Simulation summary

We ran r²SCAN on Nb4ZnSnC2 in P-6m2 and found that its n(Sn 5p) per atom summed over filled states is 2.7, its occupied Sn 5p band centre relative to EF is -3.95 eV, its n(C 2p) per atom summed over filled states is 3.2 and its occupied C 2p band centre relative to EF is -4.71 eV. When SrBi7Ti6O24 in P1 is calculated with r²SCAN, the n(O 2p) per atom summed over filled states is 4.9 and the band center ε_2p − E_VBM of occupied O states is -2.61 eV. When Sr3Ni6As4P2 in Immm is calculated with r²SCAN, the n(Ni 3d) per atom summed over filled states is 8.9, the occupied Ni 3d band centre relative to EF is -2.24 eV, the n(As 4s) per atom summed over filled states is 1.7, the occupied As 4s band centre relative to EF is -11.64 eV, the n(As 4p) per atom summed over filled states is 4.1 and the occupied As 4p band centre relative to EF is -3.71 eV. When InV(PO4)2 in C2/m is calculated with r2SCAN+U, the n(In 5s) per atom summed over filled states is 0.5, the band center ε_5s − E_VBM of occupied In states is -7.51 eV, the n(In 5p) per atom summed over filled states is 0.7, the band center ε_5p − E_VBM of occupied In states is -6.08 eV, the n(V 3d) per atom summed over filled states is 3.0 and the band center ε_3d − E_VBM of occupied V states is -2.20 eV. When NiPtAl2 in P4/mmm is calculated with r²SCAN, the n(Ni 3d) per atom summed over filled states is 9.0, the occupied Ni 3d band centre relative to EF is -2.36 eV, the n(Pt 5d) per atom summed over filled states is 9.1, the occupied Pt 5d band centre relative to EF is -4.52 eV, the n(Al 3p) per atom summed over filled states is 2.3 and the occupied Al 3p band centre relative to EF is -4.95 eV. When RbCo(SeO4)2 in P-1 is calculated with r2SCAN+U, the n(Rb 4p) per atom summed over filled states is 6.0, the band center ε_4p − E_VBM of occupied Rb states is -7.79 eV, the n(Co 3d) per atom summed over filled states is 6.7, the band center ε_3d − E_VBM of occupied Co states is -4.63 eV, the n(Se 4p) per atom summed over filled states is 1.4 and the band center ε_4p − E_VBM of occupied Se states is -5.24 eV. When Y4ZnGa3 in Pmm2 is calculated with r²SCAN, the n(Ga 4p) per atom summed over filled states is 2.6 and the occupied Ga 4p band centre relative to EF is -1.72 eV. When ZrTi5Ru6 in Immm is calculated with r²SCAN, the n(Zr 4d) per atom summed over filled states is 3.0, the occupied Zr 4d band centre relative to EF is -3.22 eV, the n(Ti 3d) per atom summed over filled states is 2.7, the occupied Ti 3d band centre relative to EF is -2.74 eV, the n(Ru 4d) per atom summed over filled states is 7.4 and the occupied Ru 4d band centre relative to EF is -3.03 eV. We ran r2SCAN+rVV10 on C13H11CuN3O5S in P1 and found that its n(Cu 3d) per atom summed over filled states is 9.3, its band center ε_3d − E_VBM of occupied Cu states is -2.12 eV, its n(C 2p) per atom summed over filled states is 2.7, its band center ε_2p − E_VBM of occupied C states is -5.37 eV, its n(O 2p) per atom summed over filled states is 4.6 and its band center ε_2p − E_VBM of occupied O states is -3.88 eV. When Co2PdPtGe2 in P4mm is calculated with r²SCAN, the n(Ge 4s) per atom summed over filled states is 1.4, the occupied Ge 4s band centre relative to EF is -9.93 eV, the n(Ge 4p) per atom summed over filled states is 2.9 and the occupied Ge 4p band centre relative to EF is -4.65 eV. When La8P3NTe4 in R-3m is calculated with r2SCAN+rVV10, the n(N 2p) per atom summed over filled states is 4.0, the occupied N 2p band centre relative to EF is -2.64 eV, the n(Te 5s) per atom summed over filled states is 1.6, the occupied Te 5s band centre relative to EF is -11.65 eV, the n(Te 5p) per atom summed over filled states is 4.4 and the occupied Te 5p band centre relative to EF is -3.33 eV. We ran r2SCAN+rVV10 on BaTi4Se8 in R-3m and found that its n(Ba 5p) per atom summed over filled states is 6.0, its occupied Ba 5p band centre relative to EF is -13.99 eV, its n(Ti 3d) per atom summed over filled states is 2.7, its occupied Ti 3d band centre relative to EF is -3.04 eV, its n(Se 4p) per atom summed over filled states is 4.7 and its occupied Se 4p band centre relative to EF is -3.41 eV. We ran r2SCAN+rVV10 on SrTeO3·H2O in P21/c and found that its n(H 1s) per atom summed over filled states is 0.4, its band center ε_1s − E_VBM of occupied H states is -6.70 eV, its n(Te 5s) per atom summed over filled states is 1.3, its band center ε_5s − E_VBM of occupied Te states is -7.56 eV, its n(Te 5p) per atom summed over filled states is 2.0 and its band center ε_5p − E_VBM of occupied Te states is -3.55 eV. When Na2Mn2VTe6 in C2/m is calculated with r2SCAN+rVV10, the n(Te 5p) per atom summed over filled states is 4.7 and the occupied Te 5p band centre relative to EF is -2.73 eV. We ran r²SCAN on Sr2Ag4InGa3 in P-4m2 and found that its n(Ag 4d) per atom summed over filled states is 9.8, its occupied Ag 4d band centre relative to EF is -5.21 eV, its n(In 5s) per atom summed over filled states is 1.3, its occupied In 5s band centre relative to EF is -5.47 eV, its n(In 5p) per atom summed over filled states is 2.4 and its occupied In 5p band centre relative to EF is -2.58 eV. We ran r²SCAN on TlCdAlF6 in Imma and found that its n(Al 3p) per atom summed over filled states is 0.5, its band center ε_3p − E_VBM of occupied Al states is -4.05 eV, its n(F 2p) per atom summed over filled states is 5.7 and its band center ε_2p − E_VBM of occupied F states is -2.45 eV. We ran r2SCAN+rVV10 on AuGa4S7 in Pmn21 and found that its n(Au 5d) per atom summed over filled states is 9.5, its band center ε_5d − E_VBM of occupied Au states is -3.17 eV, its n(Ga 4s) per atom summed over filled states is 1.0, its band center ε_4s − E_VBM of occupied Ga states is -7.59 eV, its n(Ga 4p) per atom summed over filled states is 1.7 and its n(S 3p) per atom summed over filled states is 4.5. When Sc3CoRu2Ga3 in P-62m is calculated with r²SCAN, the n(Sc 3d) per atom summed over filled states is 1.8, the occupied Sc 3d band centre relative to EF is -2.07 eV, the n(Co 3d) per atom summed over filled states is 7.9, the occupied Co 3d band centre relative to EF is -1.60 eV, the n(Ru 4d) per atom summed over filled states is 7.6 and the occupied Ru 4d band centre relative to EF is -2.03 eV. We ran r²SCAN on Nb2V4Sn3C3 in C2/c and found that its n(Sn 5p) per atom summed over filled states is 2.8, its occupied Sn 5p band centre relative to EF is -3.84 eV, its n(C 2p) per atom summed over filled states is 3.3 and its occupied C 2p band centre relative to EF is -4.48 eV. When joegoldsteinite (MnCr2S4) is calculated with r²SCAN, the n(Mn 3d) per atom summed over filled states is 5.3, the band center ε_3d − E_VBM of occupied Mn states is -2.58 eV, the n(Cr 3d) per atom summed over filled states is 4.7, the band center ε_3d − E_VBM of occupied Cr states is -2.01 eV, the n(S 3p) per atom summed over filled states is 4.8 and the band center ε_3p − E_VBM of occupied S states is -2.94 eV. We ran r²SCAN on MnPt6Ge in P4/mmm and found that its n(Mn 3d) per atom summed over filled states is 5.5, its occupied Mn 3d band centre relative to EF is -2.74 eV, its n(Pt 5d) per atom summed over filled states is 9.0, its occupied Pt 5d band centre relative to EF is -3.47 eV, its n(Ge 4s) per atom summed over filled states is 1.6 and its occupied Ge 4s band centre relative to EF is -8.66 eV. We ran r²SCAN on Sc6Pt2Ga in Immm and found that its n(Sc 3d) per atom summed over filled states is 1.8, its occupied Sc 3d band centre relative to EF is -1.65 eV, its n(Pt 5d) per atom summed over filled states is 8.9, its occupied Pt 5d band centre relative to EF is -4.15 eV, its n(Ga 4s) per atom summed over filled states is 1.3 and its occupied Ga 4s band centre relative to EF is -6.39 eV. When Ca2PN3 in Cmce is calculated with r²SCAN, the n(P 3p) per atom summed over filled states is 1.3, the band center ε_3p − E_VBM of occupied P states is -6.04 eV, the n(N 2p) per atom summed over filled states is 4.6 and the band center ε_2p − E_VBM of occupied N states is -2.64 eV. We ran r²SCAN on FrIn(SO4)2 in C2/m and found that its n(In 5s) per atom summed over filled states is 0.5, its band center ε_5s − E_VBM of occupied In states is -7.22 eV, its n(In 5p) per atom summed over filled states is 0.8, its band center ε_5p − E_VBM of occupied In states is -5.90 eV, its n(S 3p) per atom summed over filled states is 1.2 and its band center ε_3p − E_VBM of occupied S states is -5.96 eV.